formula  symmetry  case  method  result
CdCl2-type cadmium dibromide  R-3m  -  r²SCAN+rVV10  bulk modulus 22 GPa
CsGa<sub>7</sub>  R-3m  -  r²SCAN  bulk modulus 44 GPa
sulvanite-type copper tantalum selenide  -  -  r²SCAN  elastic shear modulus 24.4 GPa; E 60.2 GPa; Poisson's ratio 0.23; volumetric mass density 6.27 g/cc; incompressibility K 37.7 GPa; Ranganathan–Ostoja-Starzewski anisotropy index 0.24
Pt<sub>2</sub>FeGe  Fmmm  -  r²SCAN  cell volume per atom 15 Å3/atom
HfCuIr<sub>2</sub>Co<sub>2</sub>Al<sub>2</sub>  P-4m2  -  LDA  near-Fermi-level density of states (DOS, window half-width ≈ 0.2 eV) 0.378 states/eV per atom
vanadium trichloride (VCl<sub>3</sub>)  C2/m  nanosheet, number of layers: 2  rVV10  cleavage energy E<sub>cl</sub> 0.3 J/m^2
ordered CoSb<sub>0.25</sub>As<sub>0.75</sub>  Pm  -  r²SCAN  plasma energy ħω_p 4.06 eV; v<sub>F</sub>,rms 4.34 ×10⁵ m/s; resistivity–mean free path product (ρλ) 13.4 ×10⁻¹⁶ Ω m²; lowest free-carrier plasma energy 3.03 eV; largest principal plasma frequency 5.25 eV; ρλ along the most favorable axis 7.93 ×10⁻¹⁶ Ω m²
Ca2BiScO6  P21/c  at 600 K  r²SCAN  phonon frequency below which 50% of the heat is carried for a grain size of 100 nm 71 cm-1; phonon frequency below which 90% of the heat is carried for a grain size of 100 nm 262 cm-1
Na<sub>4</sub>LiRuO<sub>4</sub>  C2  -  HSE06  average distance from Li to its 4 nearest neighbors 2.153 Å; average distance from Na to its 4 nearest neighbors 2.300 Å
PtSe2F  P-1  -  HSE06  calculated E<sub>g</sub> (monolayer) 1.40 eV
SrNiRhAs2  P4/nmm  -  r²SCAN  wavelength of the reflectance dip 440 nm; reflectance at the dip minimum 33 %
scandium orthotantalate (ScTaO<sub>4</sub>)  Pnc2  -  r²SCAN  NLO coefficient d<sub>powder</sub> 2.68 pm/V; d<sub>max</sub> for E(2ω) ∥ E(ω) 3.60 pm/V; nonlinear optical Miller delta δ<sub>M</sub> 0.052 pm/V